At the the study of adsorption in HSE06+D4 (starting from r2SCAN's structures) level, the (112) surface of La3Ga4 [Immm] shows an adsorption energy of oxygen from HSE06 with the D4 dispersion correction of -2.15 eV.